Simulation summary

According to PBEsol, CaPbHf₂O₆ [#44] has a hole effective mass (harmonic mean over directions) of 1.676 mₑ. At the PBEsol level, Ga₂Al₂B₂AsP₅ [#5] (remark: doubtful: it relaxed to a cell whose proportions differ from the given one's by over 8%) shows a hole effective mass (harmonic mean over directions) of 0.263 mₑ and a ΔE_mix vs. Imm2 GaAlBP₃ and Imm2 GaAlBAs₃ of 10.23 meV/atom. At the PBEsol level, HgMg₄Se₂Te₃ [#160] shows a hole effective mass (harmonic mean over directions) of 0.230 mₑ. At the r2SCAN level, CsRbK₂BeAs₂ [#160] shows a hole effective mass (harmonic mean over directions) of 1.613 mₑ, a highest Γ-point phonon frequency of the simulation cell of 789.6 cm-1 and a ΔE_mix vs. R3̄m Cs₂K₂BeAs₂ and R3̄m Rb₂K₂BeAs₂ of 4.114 meV/atom. At the PBEsol level, MgCdZn₂Te₄ [#160] shows a hole effective mass (harmonic mean over directions) of 0.240 mₑ, a Hill shear modulus of 16.63 GPa, an aggregate Young's modulus Y (VRH) of 44.20 GPa, a stiffness matrix element C11 of 66.44 GPa and a stiffness matrix element C12 of 32.36 GPa. At the AM05+U level, BeZn₃S₄ [#121] shows a hole effective mass (harmonic mean over directions) of 0.444 mₑ. According to PBEsol, K₄CdAs₂ [#166] has a hole effective mass (harmonic mean over directions) of 1.876 mₑ, a Hill shear modulus of 7.82 GPa, an aggregate Young's modulus Y (VRH) of 20.16 GPa, a stiffness matrix element C11 of 28.68 GPa and a stiffness matrix element C12 of 9.34 GPa. At the LDA level, ZrSnSi₂O₈ [#82] (+1.5% equibiaxial strain in (001)) (remark: doubtful) shows a hole effective mass (harmonic mean over directions) of 1.562 mₑ. According to SCAN+rVV10, C₂₀H₂₈Br₂O₄ [#14] (at p = 4 GPa) has a hole effective mass (harmonic mean over directions) of 3.150 mₑ. According to r2SCAN, Tl₂NaIrF₆ [#225] (remark: doubtful) has a hole effective mass (harmonic mean over directions) of 7.111 mₑ. At the r2SCAN level, Mg₂PbSnS₄ [#10] shows a hole effective mass (harmonic mean over directions) of 0.342 mₑ. At the PBEsol level, LaAlTa2O8 [Imm2] shows a hole effective mass (harmonic mean over directions) of 1.277 mₑ, a Hill shear modulus of 45.85 GPa, an aggregate Young's modulus Y (VRH) of 125.0 GPa, a νH of 0.363 and a longitudinal sound speed in the polycrystalline material of 5.548 km s⁻¹. At the r2SCAN+D3(BJ) level, C₁₂H₁₆CdN₂Se₈ [#12] (remark: doubtful) shows a hole effective mass (harmonic mean over directions) of 1.723 mₑ. At the rVV10 level, C4H12Si [Pnma] shows a hole effective mass (harmonic mean over directions) of 2.085 mₑ. According to r2SCAN, Ba₃ZrTi₂O₉ [#25] (+3% equibiaxial strain in (010)) (remark: doubtful) has a hole effective mass (harmonic mean over directions) of 1.447 mₑ. According to LDA, SnGeS₂Se₂ [#16] (remark: doubtful) has a hole effective mass (harmonic mean over directions) of 8.359 mₑ. According to LDA, HgZnSTe [I212121] (remark: doubtful: the gap is so narrow that the bands may be inverted) has a hole effective mass (harmonic mean over directions) of 0.083 mₑ. At the HISS level, BaCaTiSnO6 [F-43m] (remark: doubtful) shows a hole effective mass (harmonic mean over directions) of 1.065 mₑ. According to r2SCAN, Pb₄Cd₂Se₃S₃ [#47] (1/1 SL) has a hole effective mass (harmonic mean over directions) of 0.259 mₑ. According to r2SCAN, Li₈Se₃SO₁₆ [#3] (remark: doubtful) has a hole effective mass (harmonic mean over directions) of 8.040 mₑ. At the PBEsol level, BaAlSnH [P3m1] shows a hole effective mass (harmonic mean over directions) of 0.401 mₑ. At the GAM level, YCd2PO6 [R-3] shows a hole effective mass (harmonic mean over directions) of 3.727 mₑ. According to r2SCAN+rVV10, Fr₂Rb₃KH₆ [#8] has a hole effective mass (harmonic mean over directions) of 0.765 mₑ and a ΔE_mix vs. P3̄m1 FrK₂H₃ and P3̄m1 FrRb₂H₃ of 1.548 meV/atom. According to rev-vdW-DF2, MgCdGe2O4 [Pmm2] has a hole effective mass (harmonic mean over directions) of 1.290 mₑ and a median of the optical transition energies of 2.317 eV. At the MS0 level, As₄O₅ [#11] shows a hole effective mass (harmonic mean over directions) of 1.902 mₑ. According to rev-vdW-DF2, PbSrPBr [R3m] (+0.5% uniaxial strain along [1-100]) has a hole effective mass (harmonic mean over directions) of 0.740 mₑ, a total energy per atom referenced to zero strain of 0.097 meV/atom and a uniaxial stress (tension positive) of 0.233 GPa. At the TASK level, Li₂SrPbAs₂ [#164] shows a hole effective mass (harmonic mean over directions) of 0.285 mₑ and a median of the optical transition energies of 3.280 eV.